DFT results

Zr₄N, (110) surface slab, thickness ≈ 11 Å, Hf substituted for the outermost Zr
functional: HSE
calculated electronic band gap: 0.0 eV

monoclinic Ba₂Ca₃Pt₂ [C2/m, #12]
functional: r²SCAN
partial DOS of Ba 5d states at EF per eV and Ba atom: 0.78
partial DOS of Ca 3d states at EF per eV and Ca atom: 0.29
partial DOS of Pt 5d states at EF per eV and Pt atom: 0.075

CrRhO4 [I41md]
functional: r2SCAN+U
bare plasma frequency ωpl: 2.02 eV
root-mean-square Fermi velocity: 3.19 ×10⁵ m/s
λ × ρ0: 39.6 ×10⁻¹⁶ Ω m²
minimum plasma frequency: 1.94 eV
largest intraband plasma frequency: 2.05 eV
product of resistivity and electron mean free path along the most favourable axis: 39.1 ×10⁻¹⁶ Ω m²

LaAg3Ti4O12 [Im-3]
functional: r²SCAN
n(Ti 3d) per atom summed over filled states: 1.9
occupied Ti 3d band center relative to the Fermi level: -4.47 eV
n(O 2p) per atom summed over filled states: 4.9
occupied O 2p band center relative to the Fermi level: -3.68 eV